DFT results

Within r2SCAN, MgGe(SO₄)₃ (R3c) is found to have a magnetic moment per formula unit of 0.00 μB.